{"formula": "ordered Ag2SnSe1.5S0.5Te", "sg": "P1", "xc": "PBEsol", "lowest optical phonon at the zone centre (negative if imaginary) [cm⁻¹]": 21.05}
{"formula": "Rb2DyP5O15", "sg": "Cc", "xc": "r2SCAN", "remark": "4f levels left out", "calculated least direct gap [eV]": 6.20}
{"formula": "GeH3BrClF", "sg": "Pnma", "xc": "r²SCAN+rVV10", "formation energy [eV per atom]": -0.47}
{"formula": "Pd8PtBi2", "sg": "Immm", "xc": "r2SCAN", "states at Fermi level with spin-orbit coupling [per eV per atom]": 0.68}
{"formula": "YScSe2", "sg": "Cm", "xc": "PBEsol", "elastic Debye temperature [K]": 356.8}
{"formula": "GeS", "sg": "P4/nmm", "xc": "r²SCAN+rVV10", "mean Bader charge (Ge) [e]": 0.90, "mean Bader charge (S) [e]": -0.90}
{"formula": "Ti6WSn", "sg": "Amm2", "xc": "r2SCAN", "volume [Å³ per atom]": 17.3}
{"formula": "Bi2Te", "sg": "I41/amd", "xc": "r²SCAN+rVV10", "resistivity times mean free path along worst axis [×10⁻¹⁶ Ω m²]": 29.7}
{"formula": "Nb2VMo", "sg": "Fm-3m", "xc": "PBEsol", "volume [Å³ per atom]": 15.8}
{"formula": "Li2Pb2Se3", "sg": "C2/m", "xc": "r2SCAN", "lowest optical phonon at the zone centre (negative if imaginary) [cm⁻¹]": 43.77, "mean electronic relative permittivity": 8.374, "long-wavelength refractive index (mean over directions)": 2.894}
{"formula": "NiAuSn4", "sg": "P4/mmm", "xc": "vdW-DF3-opt1", "density of states within about 0.4 eV of the Fermi level [states/eV per atom]": 0.473}
{"formula": "SrZnSnSe4", "sg": "Ama2", "xc": "r²SCAN+rVV10 and r²SCAN", "largest shear thickness coupling k2 [%]": 0.7, "largest clamped film e31f [C/m²]": 0.13, "largest harvesting figure [GPa]": 0.16}